Simulation summary

Within HSE06, O_S in trigonal Y2O2S is found to have a transition level above valence band (0/-1) of 4.14 eV and a transition level below conduction band (0/-1) of 0.00 eV.
In migration by the vacancy mechanism in AlN (wurtzite, on Al's site, paired with a vacancy of Al, charge -3) was studied in RPA+ on r²SCAN's orbitals (remark: this method missed its lab check), where its migration barrier (within the (0 0 1) plane) equals 2.35 eV.